Calculated properties

rev-vdW-DF2 predicts that Pd2B [R-3m] has a crystallographic density Dx of 9.69 g/cc and a density of states at the Fermi level of 0.268 per eV per atom. As measured, Pd2B (orthorhombic, Pnnm) has a density of 9.93 g/cm³ (theoretical density from lattice). r2SCAN+rVV10 predicts that Fm-3m CaF2(110) on Fm-3m CeO2(110), fit 2 has an interface separation energy of 2.01 J/m², a shortest interatomic distance across the interface of 2.38 angstrom and an interface dipole Δ of 0.155 eV. r2SCAN+U predicts that CaCoGeO4 [Pnma] (remark: without LO-TO splitting) has an ω_max(Γ) of 769 cm-1. PET-OMAD-S (machine-learned potential) predicts that Lu3Zr2N4 [P-3m1] (remark: without LO-TO splitting) has an ω_max(Γ) of 563 cm-1. HSE06 predicts that SbAs2P [P4mm] has a calculated E_gap with SO coupling of 0.00 eV. r2SCAN predicts that SrHg2In2 [I4/mmm] has a temperature coefficient of resistance (TCR) at 300 K of 0.34 % per K, a 77 K resistivity of 4.7 μΩ cm, a lowest 8 nm nanowire resistivity among the three axes at 300 K of 33 μΩ cm, a current-weighted electron mean free path at 300 K of 7.3 nm, a τ_Drude (300 K) of 7.0 fs and an electronic part of the thermal conductivity at 300 K derived from the electrical resistivity via the W–F law of 36 W m-1 K-1. r2SCAN + SOC gives GeAsP [P21] (remark: The undoped crystal's own electrons and holes change the coefficient by 10 μV/K or more up to 10¹⁸ per cm³ at 900 K, and the second set's often at heavier doping and lower temperature too. Those values hang on the gap, and on giving electrons and holes the same relaxation time. r2SCAN usually makes a gap too narrow. HSE06 gives these bands a gap of 1.42 eV) an undoped Seebeck coefficient at 600 K of -241 μV/K and an undoped Seebeck coefficient at 900 K of -171 μV/K. r2SCAN predicts that BiWSbO6 [C2] has a ΔE_hull of 13 meV per atom, a cohesive energy (E_coh) of 5.14 eV atom⁻¹, a crystallographic density Dx of 7.97 g/cc and a heat of formation with spin-orbit effects included of -1.762 eV atom⁻¹.